First-principles data

formula	symmetry	theory	result
ZrO2	Pca21	PBEsol	unit-cell volume 134.6 Å³; number of formula units Z 4; volume per atom 11.22 Å³
LiLuTe2	P-3m1	r²SCAN	unit-cell volume 111.0 Å³; number of atoms in the cell 4; volume per atom 27.74 Å³
α-TiAu	-	PBE0	unit-cell volume (Z = 2) 66.80 Å³
EuLiTeF	P4/nmm	PBEsol	unit-cell volume 165.6 Å³; number of formula units Z 2; volume per atom 20.70 Å³
SnSi3	P3m1	LDA	unit-cell volume 91.17 Å³; number of formula units Z 1
nickel germanide (NiGe)	Pm-3m	PET-OMat-S (machine-learned potential)	unit-cell volume (Z = 1) 26.23 Å³
AgInSn2	P-6m2	r²SCAN	unit-cell volume 208.1 Å³; number of atoms in the cell 8; volume per atom 26.01 Å³
TaO2F	P3121	r²SCAN	unit-cell volume 179.6 Å³; number of atoms in the cell 12
Pt3Ag2	I4/mmm	PBEsol	unit-cell volume (Z = 2) 155.8 Å³
Mg2Cd3S3Se2	R3m	PBEsol	unit-cell volume (hexagonal axes) 757.2 Å³; number of formula units Z 3
ZrTi4Sn3O16	Pc	r²SCAN	unit-cell volume (48 atoms) 545.3 Å³
V4Ir	C2/m	r²SCAN	unit-cell volume (Z = 2) 133.0 Å³